Hf4NdLa3O14 (R-3m, rhombohedral) by r2SCAN => cell volume (hexagonal axes) 931.3 Å³, number of atoms in the cell 66
HfPbO4 (P2/c, monoclinic) by r2SCAN => cell volume (12 atoms) 156.0 Å³, volume per atom 13.00 Å³
AgHg2LuSe2S2 (Cm) by HSE06 => cell volume 445.4 Å³, number of atoms in the cell 16, volume per atom 27.84 Å³
C24H20Si (P-421c, tetragonal) by r2SCAN+D3(BJ)-ATM => cell volume 864.6 Å³, number of atoms in the cell 90
Sc4SbTe2S2 (C2/m, monoclinic) by PET-OMat-S (machine-learned potential) => cell volume (Z = 2) 440.3 Å³, volume per atom 24.46 Å³
Zn8Cd7GdGeTe7Se8 (R3m, rhombohedral) by r2SCAN+rVV10 => cell volume (hexagonal axes, Z = 3) 2709 Å³
Pb5SSe2Te2 (I4mm) by HSE06 => cell volume 629.3 Å³, number of formula units Z 2
monoclinic WO3 (P21/c, monoclinic) by HSE06 (remark: doubtful) => cell volume (Z = 8) 440.9 Å³